{"compound": "CuZnGaSe3", "space_group": "Cm", "system": "Mg on Ga's site", "method": "r2SCAN with HSE06 band edges", "unpaired-electron count n_unp at a net charge of 0": 1, "unpaired-electron count n_unp at a net charge of -1": 0.00}
{"compound": "Sr₆YAl(BO₃)₆", "space_group": "R3̄", "system": "Zr dopant on an Y site", "method": "r2SCAN with HSE06 band edges", "unpaired-electron count n_unp at a net charge of +1": 0.00, "unpaired-electron count n_unp at a net charge of 0": 1, "unpaired-electron count n_unp at a net charge of -1": 0.00, "unpaired-electron count n_unp at a net charge of -2": 1, "unpaired-electron count n_unp at a net charge of -3": 0.00}
{"compound": "Bi₂O₂(SO₄)", "space_group": "C2/c", "system": "N dopant on an O site, Wyckoff site 8f, x = 0.09, y = 0.36, z = 0.78", "method": "r2SCAN with HSE06 band edges", "remark": "further charges may be stable", "unpaired-electron count n_unp at a net charge of 0": 1, "unpaired-electron count n_unp at a net charge of -1": 0.00}
{"compound": "YOF", "space_group": "P2₁/c", "system": "antisite F on the O sublattice", "method": "r2SCAN with HSE06 band edges", "unpaired-electron count n_unp at a net charge of +1": 0.00, "unpaired-electron count n_unp at a net charge of 0": 1, "unpaired-electron count n_unp at a net charge of -1": 0.00}
{"compound": "ordered InAs₀.₅P₀.₅", "space_group": "P4̄m2", "system": "O dopant on an As site", "method": "r2SCAN+rVV10 with HSE06 band edges", "unpaired-electron count n_unp at a net charge of +1": 0.00, "unpaired-electron count n_unp at a net charge of 0": 1}
{"compound": "ordered PbZr₀.₅Ti₀.₅O₃", "space_group": "P4mm", "system": "antisite Ti on the Zr sublattice", "method": "r2SCAN with HSE06 band edges", "remark": "further charges may be stable", "unpaired-electron count n_unp at a net charge of +4": 0.00, "unpaired-electron count n_unp at a net charge of 0": 0.00, "unpaired-electron count n_unp at a net charge of -1": 1}
{"compound": "KLi4NbO5", "space_group": "P-1", "system": "Ba on K's site", "method": "r2SCAN with HSE06 band edges", "unpaired-electron count n_unp at a net charge of +1": 0.00, "unpaired-electron count n_unp at a net charge of 0": 1}
{"compound": "pyrite-type RuTe₂", "system": "vacancy on the Te sublattice", "method": "r2SCAN with HSE06 band edges", "unpaired-electron count n_unp at a net charge of +2": 0.00, "unpaired-electron count n_unp at a net charge of +1": 1, "unpaired-electron count n_unp at a net charge of 0": 0.00}
{"compound": "KAuS₅", "space_group": "Ibam", "system": "vacancy on the K sublattice, Wyckoff position 4d (0.5, 0, 0)", "method": "r2SCAN with HSE06 band edges", "remark": "further charges may be stable", "unpaired-electron count n_unp at a net charge of 0": 1, "unpaired-electron count n_unp at a net charge of -1": 0.00}
{"compound": "Zn₃Te₂Se", "space_group": "Cc", "system": "Ni dopant on a Zn site, Wyckoff position 4a (0.0, 0.24, 0.52)", "method": "r2SCAN+rVV10 with HSE06 band edges", "unpaired-electron count n_unp at a net charge of +1": 3, "unpaired-electron count n_unp at a net charge of 0": 2, "unpaired-electron count n_unp at a net charge of -1": 1}
{"compound": "SrThBr6", "space_group": "Pmma", "system": "La on Sr's site", "method": "r2SCAN+rVV10 with HSE06 band edges", "remark": "further charges may be stable; Its formation energy is below zero at every Fermi level, so either the crystal takes up this defect in bulk, or a competing phase that would limit it isn't listed", "unpaired-electron count n_unp at a net charge of +1": 0.00, "unpaired-electron count n_unp at a net charge of 0": 1}
{"compound": "ordered Sc₀.₂₅Al₀.₇₅N", "space_group": "Cm", "system": "Mg dopant on an Al site, Wyckoff position 2a (0.24, 0, 0.9)", "method": "r2SCAN with HSE06 band edges", "unpaired-electron count n_unp at a net charge of 0": 1, "unpaired-electron count n_unp at a net charge of -1": 0.00}
{"compound": "Zn₂As₂O₇", "space_group": "C2/c", "system": "Li dopant on a Zn site, Wyckoff site 8f, x = 0.18, y = 0.31, z = 0.71", "method": "r2SCAN with HSE06 band edges", "remark": "further charges may be stable", "unpaired-electron count n_unp at a net charge of 0": 1, "unpaired-electron count n_unp at a net charge of -1": 0.00}
{"compound": "Ga₂Si₂O₇", "space_group": "P2₁/c", "system": "N dopant on an O site, 4e site (0.1, 0.21, 0.31)", "method": "r2SCAN with HSE06 band edges", "remark": "further charges may be stable", "unpaired-electron count n_unp at a net charge of 0": 1, "unpaired-electron count n_unp at a net charge of -1": 0.00}
{"compound": "GaPoBr", "space_group": "P21/c", "system": "Br vacancy", "method": "r2SCAN+rVV10 with HSE06 band edges", "unpaired-electron count n_unp at a net charge of +1": 0.00, "unpaired-electron count n_unp at a net charge of 0": 1, "unpaired-electron count n_unp at a net charge of -1": 0.00}
{"compound": "Ba3W2O9", "space_group": "R-3c", "system": "V on W's site", "method": "r2SCAN with HSE06 band edges", "remark": "further charges may be stable", "unpaired-electron count n_unp at a net charge of +1": 0.00, "unpaired-electron count n_unp at a net charge of 0": 1, "unpaired-electron count n_unp at a net charge of -1": 0.00, "unpaired-electron count n_unp at a net charge of -2": 1}
{"compound": "chalcopyrite AgAlSe₂", "system": "Mg dopant on an Al site", "method": "r2SCAN with HSE06 band edges", "unpaired-electron count n_unp at a net charge of 0": 1, "unpaired-electron count n_unp at a net charge of -1": 0.00}
{"compound": "CaV₂O₆", "space_group": "C2/m", "system": "Ni dopant on a vanadium site", "method": "r2SCAN with HSE06 band edges", "unpaired-electron count n_unp at a net charge of +2": 3, "unpaired-electron count n_unp at a net charge of 0": 1, "unpaired-electron count n_unp at a net charge of -1": 4, "unpaired-electron count n_unp at a net charge of -2": 3}
{"compound": "ordered ZnSn₀.₅Si₀.₅As₂", "space_group": "I4̄", "system": "Sb dopant on a Sn site", "method": "r2SCAN with HSE06 band edges", "unpaired-electron count n_unp at a net charge of +1": 0.00, "unpaired-electron count n_unp at a net charge of 0": 1}
{"compound": "PtOF₂", "space_group": "Pca2₁", "system": "vacancy on the Pt sublattice", "method": "r2SCAN+rVV10 with HSE06 band edges", "remark": "further charges may be stable", "unpaired-electron count n_unp at a net charge of -1": 1, "unpaired-electron count n_unp at a net charge of -2": 0.00}
{"compound": "SrSnV₂O₈", "space_group": "C2/c", "system": "vacancy on the Sr sublattice", "method": "r2SCAN with HSE06 band edges", "remark": "further charges may be stable", "unpaired-electron count n_unp at a net charge of +2": 0.00, "unpaired-electron count n_unp at a net charge of 0": 0.00, "unpaired-electron count n_unp at a net charge of -1": 1, "unpaired-electron count n_unp at a net charge of -2": 0.00}
{"compound": "BiBO₃", "space_group": "P2₁/c", "system": "C dopant on an O site, 4e site (0.43, 0.61, 0.33)", "method": "r2SCAN with HSE06 band edges", "remark": "further charges may be stable", "unpaired-electron count n_unp at a net charge of +3": 1, "unpaired-electron count n_unp at a net charge of +2": 0.00, "unpaired-electron count n_unp at a net charge of +1": 1, "unpaired-electron count n_unp at a net charge of 0": 0.00, "unpaired-electron count n_unp at a net charge of -2": 0.00}
{"compound": "ilmenite-type ZnGeO₃", "space_group": "R3̄", "system": "vacancy on the Zn sublattice", "method": "r2SCAN with HSE06 band edges", "remark": "further charges may be stable", "unpaired-electron count n_unp at a net charge of +3": 1, "unpaired-electron count n_unp at a net charge of +2": 2, "unpaired-electron count n_unp at a net charge of -1": 1, "unpaired-electron count n_unp at a net charge of -2": 0.00}
{"compound": "C-type La₂O₃", "system": "Mg dopant on a La site, Wyckoff position 8a (0, 0, 0)", "method": "r2SCAN with HSE06 band edges", "unpaired-electron count n_unp at a net charge of +2": 1, "unpaired-electron count n_unp at a net charge of +1": 0.00, "unpaired-electron count n_unp at a net charge of -1": 0.00}
{"compound": "Ta₂Ni₃S₈", "space_group": "Pbam", "system": "Ti dopant on a Ta site", "method": "r2SCAN with HSE06 band edges", "unpaired-electron count n_unp at a net charge of 0": 1, "unpaired-electron count n_unp at a net charge of -1": 0.00}
{"compound": "Ga2GeTe", "space_group": "I-42d", "system": "Te on Ga's site", "method": "r2SCAN+rVV10 with HSE06 band edges", "unpaired-electron count n_unp at a net charge of +1": 0.00, "unpaired-electron count n_unp at a net charge of 0": 1, "unpaired-electron count n_unp at a net charge of -1": 0.00}
{"compound": "CaGa2O4", "space_group": "Pna21", "system": "Ga vacancy, site 4a at 0.15 0.24 0.35", "method": "r2SCAN with HSE06 band edges", "remark": "further charges may be stable", "unpaired-electron count n_unp at a net charge of +3": 0.00, "unpaired-electron count n_unp at a net charge of +2": 1, "unpaired-electron count n_unp at a net charge of +1": 0.00, "unpaired-electron count n_unp at a net charge of -1": 0.00, "unpaired-electron count n_unp at a net charge of -3": 0.00}
{"compound": "cinnabar-type HgSe", "space_group": "P3₂21", "system": "vacancy on the Hg sublattice", "method": "r2SCAN+rVV10 with HSE06 band edges", "unpaired-electron count n_unp at a net charge of +2": 0.00, "unpaired-electron count n_unp at a net charge of 0": 0.00, "unpaired-electron count n_unp at a net charge of -1": 1, "unpaired-electron count n_unp at a net charge of -2": 0.00}
{"compound": "Hf₂N₂S", "space_group": "Immm", "system": "Mn dopant on a Hf site", "method": "r2SCAN with HSE06 band edges", "remark": "further charges may be stable", "unpaired-electron count n_unp at a net charge of 0": 3, "unpaired-electron count n_unp at a net charge of -1": 4, "unpaired-electron count n_unp at a net charge of -2": 5}
{"compound": "zinc-blende GeSi", "space_group": "F-43m", "system": "Fe on Si's site", "method": "r2SCAN with HSE06 band edges", "remark": "further charges may be stable", "unpaired-electron count n_unp at a net charge of 0": 4, "unpaired-electron count n_unp at a net charge of -1": 3}
{"compound": "Mg₂ZnTe₃", "space_group": "Cc", "system": "antisite Zn on the Te sublattice, Wyckoff position 4a (0.38, 0.08, 0.14)", "method": "r2SCAN+rVV10 with HSE06 band edges", "unpaired-electron count n_unp at a net charge of +2": 0.00, "unpaired-electron count n_unp at a net charge of +1": 1, "unpaired-electron count n_unp at a net charge of 0": 0.00, "unpaired-electron count n_unp at a net charge of -1": 1, "unpaired-electron count n_unp at a net charge of -2": 0.00}
{"compound": "LiScO2", "space_group": "I41/amd", "system": "N on O's site", "method": "r2SCAN with HSE06 band edges", "unpaired-electron count n_unp at a net charge of +2": 1, "unpaired-electron count n_unp at a net charge of +1": 2, "unpaired-electron count n_unp at a net charge of 0": 1, "unpaired-electron count n_unp at a net charge of -1": 0.00}